Computed values

PuPt2 in Fd-3m by PBE => cell volume V 460.6 Å³, number of formula units Z 8
germanium in C2/m, monoclinic by PET-OMat-S (machine-learned potential) => cell volume V (2 atoms) 39.45 Å³
ordered Mg0.5Zn0.5Te in P-4m2, tetragonal by PBEsol => cell volume V 122.0 Å³, number of atoms in the cell 4
LiNbSO in P2221 by SevenNet-l3i5 (machine-learned potential) (remark: doubtful: it relaxed to a cell whose proportions differ from the given one's by over 8%) => cell volume V (Z = 2) 125.6 Å³, volume per atom 15.70 Å³
ZrRa2O4 in I4/mmm, tetragonal by r2SCAN => cell volume V 250.3 Å³, number of atoms in the cell 14
Cu6Ni in Fmmm, orthorhombic by MACE-MPA-0 (machine-learned potential) => cell volume V 333.2 Å³, number of atoms in the cell 28
La2Au3Ga in Pmm2 by r2SCAN => cell volume V (Z = 1) 143.5 Å³
Sn2CdAs2 in Pc, monoclinic by r2SCAN+rVV10 => cell volume V 266.4 Å³, number of atoms in the cell 10
Zn2Cd3MgSe6 in P1, triclinic by r2SCAN => cell volume V 314.7 Å³, number of formula units Z 1, volume per atom 26.23 Å³
Sc2AgZn in Cmcm by HISS => cell volume V 313.0 Å³, number of atoms in the cell 16
indium oxyhydroxide in Pmn2_1, orthorhombic by r2SCAN+rVV10 => cell volume V (Z = 2) 79.44 Å³
ReSTe in P-1, triclinic by r2SCAN+D3(BJ) => cell volume V (12 atoms) 263.9 Å³
Pd2InAu in P4/mmm, tetragonal by PBEsol => cell volume V (4 atoms) 65.44 Å³
GeBr2 in P-3m1 by r2SCAN+rVV10 => cell volume V (3 atoms) 87.05 Å³
rhombohedral boron carbide by BEEF-vdW => cell volume V (hexagonal axes, Z = 9) 334.3 Å³
Ga5NAs4 in Imm2, orthorhombic by PBEsol => cell volume V (Z = 2) 398.8 Å³
TlI in Fm-3m by r2SCAN => cell volume V (8 atoms) 350.6 Å³
Fe4Co2SiGe in P-4m2 by PET-OMat-S (machine-learned potential) => cell volume V 90.93 Å³, number of formula units Z 1, volume per atom 11.37 Å³
BaGd2O3 in P-3m1 by r2SCAN (remark: not the ground state) => cell volume V 98.51 Å³, number of atoms in the cell 6, volume per atom 16.42 Å³
Cd2OSe in I-42d, tetragonal by SevenNet-0+D3(BJ) (machine-learned potential) => cell volume V (Z = 4) 352.0 Å³, volume per atom 22.00 Å³
PoAlGaS4 in I-4, tetragonal by rVV10+SOC => cell volume V 348.7 Å³, number of atoms in the cell 14
Al2GaAs3 in P3m1, trigonal by PET-OMAD-S+D3(BJ) (machine-learned potential) => cell volume V 133.0 Å³, number of formula units Z 1
NpP2 in P4/nmm, tetragonal by r2SCAN => cell volume V (6 atoms) 115.4 Å³
AlNiLa in C2/m, monoclinic by r2SCAN => cell volume V (12 atoms) 250.6 Å³
Pd5Ag3Au4 in P-4m2 by r2SCAN => cell volume V (Z = 1) 195.7 Å³
GeHfO4 in P6_3mc, hexagonal by r2SCAN => cell volume V (Z = 2) 302.1 Å³, volume per atom 25.17 Å³
antifluorite lithium sulfide by SevenNet-l3i5 (machine-learned potential) => cell volume V (Z = 4) 187.5 Å³
AlInTe2 in Cm, monoclinic by PBEsol => cell volume V 475.4 Å³, number of formula units Z 4, volume per atom 29.71 Å³
V3Al2O in P4132 by r2SCAN => cell volume V (Z = 4) 296.2 Å³
AlAuSeS in Pma2, orthorhombic by HSE06+D3 => cell volume V (Z = 2) 194.6 Å³
CdZnO2 in P-4m2 by PBEsol => cell volume V 55.04 Å³, number of formula units Z 1
AgPd2Zn in Fm-3m by HSE06 => cell volume V 244.6 Å³, number of formula units Z 4, volume per atom 15.29 Å³